alpha-iodic acid (101) surface, terminated by O over O by r2SCAN+rVV10 → mean tensile surface stress (τ11 + τ22)/2 0.0 N/m
calcium pyrotantalate (Ca₂Ta₂O₇) in #36, (010) face, terminated by CaO over O, from the bulk band edges by hybrid DFT (HSE06) → surface electron affinity 3.01 eV
La₃SbN₂ in #59 by HSE06 with spin–orbit coupling → intrinsic σ/τ along c at room temperature 0.014 ×10¹⁸ per Ω m s, intrinsic σ/τ along c at 600 K 0.39 ×10¹⁸ per Ω m s, intrinsic σ/τ along c at 900 K 1.5 ×10¹⁸ per Ω m s
anatase titania, cobalt at an interstitial site (Coᵢ) by r2SCAN with HSE06 band edges (remark: further charges may be stable) → ε(+4/+3) − Ev 0.79 eV, Ec − ε(+4/+3) 2.84 eV, ε(+3/+2) − Ev 2.11 eV, Ec − ε(+3/+2) 1.53 eV, ε(+2/+1) − Ev 3.01 eV, Ec − ε(+2/+1) 0.63 eV
Pt2Te in Cmcm by r2SCAN+rVV10 → Pt-5d N(EF) per eV per Pt atom 0.61, Te-5s N(EF) per eV per Te atom 0.018, Te-5p N(EF) per eV per Te atom 0.55
NbCuNi₆ in #65 by r2SCAN+SOC → calculated band-gap energy 0.00 eV
Na₄MoO₂N₂ in #2 by DFT (r2SCAN) → average QTAIM atomic volume of Na 9.2 Å³, average QTAIM atomic volume of Mo 12.5 Å³, average QTAIM atomic volume of O 20.0 Å³, average QTAIM atomic volume of N 22.1 Å³
SnVSe₂ in #194 by DFT (r2SCAN) → Sn-5s N(EF) per eV per Sn atom 0.080, Sn-5p N(EF) per eV per Sn atom 0.34, V-3d N(EF) per eV per V atom 0.96, Se-4p N(EF) per eV per Se atom 0.11